When orthorhombic Ac3AlO6 (Cmc21) is calculated with r2SCAN, the cell volume is 684.0 Å³ and the number of formula units Z is 4.

We ran MACE-MPA-0 (machine-learned potential) on hexagonal Cr3Ge (P63/mmc) and found that its cell volume is 96.48 Å³, its number of formula units Z is 2 and its volume per atom is 12.06 Å³.

We ran PET-OMat-S (machine-learned potential) on orthorhombic YAl (Cmcm) and found that its cell volume (8 atoms) is 197.5 Å³ and its volume per atom is 24.69 Å³.

When rhombohedral tantalum disulfide (R-3m) is calculated with vdW-DF-C09, the cell volume (hexagonal axes) is 333.7 Å³ and the number of formula units Z is 6.